DFT results

According to Boltzmann equation in the hybrid HSE06, Ga2GeSe (space group I-42d) has a fractional contribution of the wave-like channel to κph at T = 300 K (BTE, HSE06 force constants) of 2.09 %, a ratio of largest to smallest principal lattice thermal conductivity at 300 K from the phonon Boltzmann equation at the HSE06 level of 1.02, a HSE06 Boltzmann-transport lattice thermal conductivity κl along the poorest-conducting direction at 300 K of 8.99 W/(m·K), a HSE06 mean relative line width of the phonon modes at 300 K from the Peierls-Boltzmann equation of 1.26 %, a direction-averaged lattice thermal conductivity κ_lat at 300 K from the HSE06 phonon BTE of 9.11 W/(m·K) and a directionally averaged HSE06 κL at 300 K with 20 nm grains of 2.57 W/(m·K).

At the Boltzmann equation in the hybrid HSE06 level, monoclinic HfSnO₄ (space group P2/c) shows a fractional contribution of the wave-like channel to κph at T = 300 K (BTE, HSE06 force constants) of 1.91 %, a ratio of largest to smallest principal lattice thermal conductivity at 300 K from the phonon Boltzmann equation at the HSE06 level of 1.49, a HSE06 Boltzmann-transport lattice thermal conductivity κl along the poorest-conducting direction at 300 K of 12.93 W/(m·K), a HSE06 mean relative line width of the phonon modes at 300 K from the Peierls-Boltzmann equation of 1.09 % and an average lattice thermal conductivity at 300 K (HSE06) of 16.4 W/(m·K).

According to Boltzmann equation in the hybrid HSE06, monoclinic LaGaTe₂ (space group P2₁/m) has a fractional contribution of the wave-like channel to κph at T = 300 K (BTE, HSE06 force constants) of 13.00 %, a ratio of largest to smallest principal lattice thermal conductivity at 300 K from the phonon Boltzmann equation at the HSE06 level of 1.12, a HSE06 Boltzmann-transport lattice thermal conductivity κl along the poorest-conducting direction at 300 K of 1.13 W/(m·K), a HSE06 mean relative line width of the phonon modes at 300 K from the Peierls-Boltzmann equation of 5.40 %, a direction-averaged lattice thermal conductivity κ_lat at 300 K from the HSE06 phonon BTE of 1.20 W/(m·K) and a directionally averaged HSE06 κL at 300 K with 20 nm grains of 0.630 W/(m·K).

According to Boltzmann equation in the hybrid HSE06, Cs2Zn3S4 (space group Ibam) has a fractional contribution of the wave-like channel to κph at T = 300 K (BTE, HSE06 force constants) of 12.23 %, a ratio of largest to smallest principal lattice thermal conductivity at 300 K from the phonon Boltzmann equation at the HSE06 level of 2.20, a HSE06 Boltzmann-transport lattice thermal conductivity κl along the poorest-conducting direction at 300 K of 0.76 W/(m·K), a HSE06 mean relative line width of the phonon modes at 300 K from the Peierls-Boltzmann equation of 3.10 % and an average lattice thermal conductivity at 300 K (HSE06) of 1.29 W/(m·K).